Formula  Symmetry  Method  Remark  Formation energy from the elements [eV atom⁻¹]  measured
AlCr4  I4/m  r2SCAN  -  -0.11  -
Bi2Au2EuCa  P3m1  r²SCAN+rVV10  -  -0.79  -
Sn4P5N3  R3  MACE-MPA-0 (machine-learned potential)  doubtful: it relaxed to a cell whose proportions differ from the given one's by over 8%  0.18  -
Sn2Pd9Ni  P4/mmm  r2SCAN  -  -0.30  -
C12H11BrO4S  P-1  r²SCAN+rVV10  -  -0.24  -
Fe8Al  R-3  r2SCAN  -  -0.09  -
AgSr2F8  Immm  r2SCAN  -  -2.73  -
diiron silicide  P4/mmm  r2SCAN  -  -0.15  Fe2Si (phase not stated): formation enthalpy = -77.9 kJ/mol
LaMgAgAs2  P3m1  r2SCAN  -  -1.03  -
Pt2Sn2MoWS12  C2  PET-OMat-S (machine-learned potential)  doubtful: it includes the strain energy of another functional's geometry  -0.35  -
ZnSrSbO  P3m1  r²SCAN+rVV10  -  -1.46  -
Sn2InAg  P4/mmm  SCAN+rVV10  doubtful: it includes the strain energy of another functional's geometry  0.10  -
TiMg2S4  P-3m1  PBEsol  -  -1.31  -
TaCs2Cl4F2  C2/m  r²SCAN+rVV10  -  -2.49  -
SnInMn  I4mm  RPA@PBEsol  doubtful: it includes the strain energy of another functional's geometry  0.12  -
Eu2RbBr5  I4/mcm  r²SCAN+rVV10  -  -2.26  -
chalcopyrite silver aluminum ditelluride  -  r2SCAN  -  -0.44  -
Al2AuTi3  Cmmm  r²SCAN+D3(BJ)+SOC  doubtful: it includes the strain energy of another functional's geometry  -0.50  -
normal spinel magnesium orthostannate  -  SOGGA11  -  -1.86  -
IrTi6Hf16AsO48  Cmmm  r2SCAN  -  -3.39  -
Ba3InO  Pm-3m  r²SCAN+D3(BJ)-ATM  -  -1.43  -
YAg2ScSe4  P2/m  r2SCAN  -  -1.31  -
α′-InAg3  -  r2SCAN  -  -0.04  -
Ga6AsP2Sb3  C2/m  BEEF-vdW  -  0.02  -
fluorite-type In2Au  -  AM05  -  -0.24  formation enthalpy = -18 kcal/mol, or -0.26 eV/atom (298.15 K)
SBN50  P2/m  HSE06  -  -2.95  -
MnMgSi  P4/nmm  HSE06  doubtful: it includes the strain energy of another functional's geometry  0.01  -
La3CBr5  P-1  r²SCAN+rVV10  -  -1.89  -
RhIrBa  Imma  r2SCAN  -  -0.15  -
Au7MgSr2  P-4m2  r2SCAN  -  -0.57  -
TiTaMoRh  F-43m  PBEsol  -  -0.47  -
SrGa2GeN4  P3121  r2SCAN  -  -0.61  -